Calculated properties

At the r2SCAN+rVV10 shifted to the HSE06 gap level, Sr4AsNTe [#63] shows a refractive index n (λ → ∞) of 2.53, an ε_inf of 6.41, a real refractive index (589 nm) of 2.91, a birefringence Δn at long wavelengths of 0.055, a birefringence (λ = 589 nm) of 0.145 and a direct absorption edge (α = 1 μm⁻¹) of 1.79 eV.